First-principles data

crystal, space group, theory, result
SrRhPF, "P4/nmm, #129", r²SCAN, Sr-site Vzz -1.10 ×10²¹ V/m²; asymmetry parameter of the electric field gradient at Sr 0.00; absolute value of eQV_zz/h at the strontium nucleus 8.11 MHz; maximum strontium nuclear quadrupole resonance (NQR) frequency 1.35 MHz; Rh-site Vzz 1.19 ×10²¹ V/m²; asymmetry parameter of the electric field gradient at Rh 0.00
Ba2In15Sn2, "R-3m, #166", r²SCAN, Ba-site Vzz 1.18 ×10²¹ V/m²; asymmetry parameter of the electric field gradient at Ba 0.00; absolute value of eQV_zz/h at the barium nucleus 6.74 MHz; maximum barium nuclear quadrupole resonance (NQR) frequency 3.37 MHz; Sn-site Vzz -3.46 ×10²¹ V/m²; asymmetry parameter of the electric field gradient at Sn 0.00
ZrMnSi, "P-62m, #189", r²SCAN, Zr-site Vzz 1.34 ×10²¹ V/m²; asymmetry parameter of the electric field gradient at Zr 0.49; absolute value of eQV_zz/h at the zirconium nucleus 5.69 MHz; maximum zirconium nuclear quadrupole resonance (NQR) frequency 1.64 MHz; Mn-site Vzz 1.36 ×10²¹ V/m²; asymmetry parameter of the electric field gradient at Mn 0.18
Sc4RuCu2, R-3m, r²SCAN, Ru-site Vzz 1.69 ×10²¹ V/m²; asymmetry parameter of the electric field gradient at Ru 0.00; absolute value of eQV_zz/h at the ruthenium nucleus 18.8 MHz; maximum ruthenium nuclear quadrupole resonance (NQR) frequency 5.65 MHz; Cu-site Vzz -0.59 ×10²¹ V/m²; asymmetry parameter of the electric field gradient at Cu 0.00
W2Ru3Ga, "P4/mmm, #123", r²SCAN, W-site Vzz 10.3 ×10²¹ V/m²; asymmetry parameter of the electric field gradient at W 0.00; Ga-site Vzz -1.70 ×10²¹ V/m²; asymmetry parameter of the electric field gradient at Ga 0.00; absolute value of eQV_zz/h at the gallium nucleus 7.02 MHz; maximum gallium nuclear quadrupole resonance (NQR) frequency 3.51 MHz
Ca2MnN2, "C2/m, #12", r²SCAN, Mn-site Vzz -9.75 ×10²¹ V/m²; asymmetry parameter of the electric field gradient at Mn 0.12; absolute value of eQV_zz/h at the manganese nucleus 77.8 MHz; maximum manganese nuclear quadrupole resonance (NQR) frequency 23.3 MHz
CrFeP2, "Pmc21, #26", r²SCAN, Cr-site Vzz 5.00 ×10²¹ V/m²; asymmetry parameter of the electric field gradient at Cr 0.47; absolute value of eQV_zz/h at the chromium nucleus 18.1 MHz; maximum chromium nuclear quadrupole resonance (NQR) frequency 9.40 MHz; Fe-site Vzz -4.87 ×10²¹ V/m²; asymmetry parameter of the electric field gradient at Fe 0.72
TiNbPt2, "P4/mmm, #123", r²SCAN, Ti-site Vzz 0.05 ×10²¹ V/m²; asymmetry parameter of the electric field gradient at Ti 0.00; asymmetry parameter of the electric field gradient at Nb 0.00